Computed values

amorphous Zr58Bi19Ti16Hf7 oxide | r2SCAN+rVV10 (remark: a learned potential made the glass; this method failed its lab check; its conductivities tend to be low) | Allen-Feldman thermal conductivity at 300 K: 0.866 W/(m K) | thermal diffusivity at 300 K: 0.358 mm²/s
β-Ga₂O₃ [C2/m], Be–Ti defect pair (Be_{Ga}–Ti_{Ga}) | r2SCAN | binding energy (positive if they attract) (Be_Ga(0) + Ti_Ga(+1) → Be_Ga–Ti_Ga(+1)): 0.15 eV | binding energy (positive if they attract) (Be_Ga(-1) + Ti_Ga(+1) → Be_Ga–Ti_Ga(0)): 0.63 eV | binding energy (positive if they attract) (Be_Ga(-1) + Ti_Ga(0) → Be_Ga–Ti_Ga(-1)): 0.09 eV
C13H13Cl3N2OPt [P-1] | r2SCAN+rVV10 | calculated band gap: 2.37 eV
CuAu-I ordered InGaAs2 [P-4m2] | r2SCAN+rVV10 | shear modulus: 36 GPa | Young's modulus: 92 GPa
P3121 AlPO4(0001) on R-3c IrF3(0001) | r2SCAN+rVV10 with HSE06 band edges | valence offset (film less substrate): -2.36 eV | conduction offset (film less substrate): 2.25 eV
Sr4GeP4 [P-43n] | r2SCAN+rVV10 and r2SCAN | electron Frohlich coupling: 1.42 | electron polaron binding: 48 meV | electron polaron mass: 1.4 m_e | hole Frohlich coupling: 1.28 | hole polaron binding: 43 meV | hole polaron mass: 1.4 m_e
potassium neptunium plutonium telluride K₃Np₂PuTe₆ [C2/m] | HSE06 | calculated least direct gap: 1.85 eV
hexagonal close-packed Al | LDA | density of states within about 0.2 eV of the Fermi level: 0.419 states/eV per atom | mean Fermi velocity: 14.67 10⁵ m/s